strontium hafnium selenide (SrHf20Se12) (#166) by DFT (r2SCAN) -> cell volume (hexagonal axes) 2086 Å³, number of formula units Z 3
Sr2Pd intermetallic (#225) by DFT (r2SCAN) -> conventional cell volume (12 atoms) 414.3 Å³